{"compound": "Y6Al2N", "space_group": "#225", "method": "DFT (r2SCAN)", "unscreened plasma energy of free electrons [eV]": 2.68, "lowest plasmon [eV]": 12.85, "plasmonic quality −ε1/ε2 at 633 nm": 0.25, "sunlight absorbed by an opaque piece [%]": 46, "daylight through a 10 nm film [%]": 31, "mean interband ε2 from 800 to 2500 nm": 31}
{"compound": "LaSn", "space_group": "Cmcm", "method": "DFT (r2SCAN)", "unscreened plasma energy of free electrons [eV]": 2.88, "least unscreened plasma energy over polarisations [eV]": 1.53, "lowest plasmon [eV]": 12.60, "sunlight absorbed by an opaque piece [%]": 54, "daylight through a 10 nm film [%]": 31, "width of hyperbolic range [eV]": 0.28}
{"compound": "CaLaNi2Al4", "space_group": "#38", "method": "DFT (r2SCAN)", "unscreened plasma energy of free electrons [eV]": 3.59, "least unscreened plasma energy over polarisations [eV]": 3.23, "lowest plasmon [eV]": 13.69, "sunlight absorbed by an opaque piece [%]": 43, "daylight through a 10 nm film [%]": 26, "width of hyperbolic range [eV]": 0.00}
{"compound": "Zr3AgC", "space_group": "#63", "method": "DFT (r2SCAN)", "unscreened plasma energy of free electrons [eV]": 2.89, "least unscreened plasma energy over polarisations [eV]": 2.60, "lowest plasmon [eV]": 14.89, "plasmonic quality −ε1/ε2 at 633 nm": 0.20, "sunlight absorbed by an opaque piece [%]": 47, "daylight through a 10 nm film [%]": 36}